Ca2ZnBiSb [Cmc21] by r2SCAN+rVV10 and r2SCAN => mean electronic permittivity 12.88
strontium sulfoaluminate (Sr₄Al₆O₁₂(SO₄)) [I-43m] by r2SCAN => mean electronic permittivity 2.45
Ag₂CdSnSe₂S₂ [Fmm2] by r2SCAN+rVV10 and r2SCAN => mean electronic permittivity 8.11